Simulation summary

Compound, Space group, Theory, Remark, Result
cubic CuMgMo3Na3O12, No. 206, r²SCAN, -, volumetric mass density 4.10 g cm⁻³; energy relative to competing phases 28 meV/atom; cohesive energy 5.13 eV per atom
tetragonal Al2BiP, No. 122, r2SCAN+rVV10, -, volumetric mass density 4.81 g cm⁻³; energy relative to competing phases 66 meV/atom; cohesive energy 3.69 eV per atom
"glassy silicon calcium oxynitride (Ca/(Si+Ca) = 0.19, N/(N+O) = 0.35)", -, r2SCAN+rVV10, a learned potential made the glass, gravimetric density 2.654 g cm⁻³; Young's modulus (Y) 108 GPa; average cation CN 4.34; bond length (mean) 1.875 Å; energy of formation -2.33 eV per atom
orthorhombic CuRhTi, No. 63, r²SCAN, -, volumetric mass density 8.633 g cm⁻³; average distance from each atom to its closest neighbor 2.578 Å; lattice parameter along the a axis 3.287 Å; lattice constant b 12.66 Å; unit-cell edge length c 3.964 Å; mean bond length at the Rh site for 10-fold coordination 2.686 Å
orthorhombic CaO4Sr3, No. 44, r²SCAN, -, volumetric mass density 3.94 g cm⁻³; energy relative to competing phases 112 meV/atom; cohesive energy 5.28 eV per atom
glassy In0.65Mg0.14Ge0.13Zn0.08O1.46, -, r2SCAN+rVV10, a learned potential made the glass, gravimetric density 6.076 g cm⁻³; Young's modulus (Y) 101.257 GPa; average cation CN 5.258; bond length (mean) 2.089 Å; energy of formation -1.896 eV per atom
RbGeICl2, Cm, r2SCAN+rVV10, -, volumetric mass density 3.41 g cm⁻³; energy relative to competing phases 37 meV/atom; cohesive energy 3.10 eV per atom
trigonal BaCaSr4, No. 164, r²SCAN, -, volumetric mass density 2.67 g cm⁻³; energy relative to competing phases 33 meV/atom; cohesive energy 1.86 eV per atom; Fermi-level density of states 1.20 per eV per atom
NiMn2S4, Fd-3m, r²SCAN, -, volumetric mass density 4.18 g cm⁻³; energy relative to competing phases 3 meV/atom; cohesive energy 4.10 eV per atom; Fermi-level density of states 0.36 per eV per atom
monoclinic AlF4In, No. 15, r²SCAN, -, volumetric mass density 4.50 g cm⁻³; energy relative to competing phases 20 meV/atom; cohesive energy 4.76 eV per atom
orthorhombic AgInRb2Sb2, No. 72, r2SCAN+rVV10, -, volumetric mass density 5.32 g cm⁻³; energy relative to competing phases 20 meV/atom; cohesive energy 2.61 eV per atom; Fermi-level density of states 0.08 per eV per atom
glassy Al0.67Li0.33O1.17, -, r2SCAN+rVV10, a learned potential made the glass, gravimetric density 2.745 g cm⁻³; Young's modulus (Y) 117.296 GPa; average cation CN 4.156; bond length (mean) 1.847 Å; energy of formation -3.011 eV per atom
triclinic As11AuBr12S12, No. 1, HSE06+D3, -, volumetric mass density 4.47 g cm⁻³
orthorhombic CaN2Si, No. 64, HSE06, -, volumetric mass density 3.180 g cm⁻³; average distance from each atom to its closest neighbor 1.876 Å; lattice parameter along the a axis 5.399 Å; lattice constant b 10.95 Å; unit-cell edge length c 6.793 Å; mean bond length between the Ca site and its 6 nearest neighbours 2.654 Å
triclinic AsBiCd, No. 1, r2SCAN+rVV10, -, volumetric mass density 8.35 g cm⁻³; energy relative to competing phases 161 meV/atom; cohesive energy 2.24 eV per atom; Fermi-level density of states 0.39 per eV per atom
orthorhombic Ni5PtSi3, No. 38, r²SCAN, -, volumetric mass density 9.001 g cm⁻³; average distance from each atom to its closest neighbor 2.276 Å; lattice parameter along the a axis 3.257 Å; lattice constant b 10.41 Å; unit-cell edge length c 6.234 Å; mean bond length between the Pt site and its 4 nearest neighbours 2.361 Å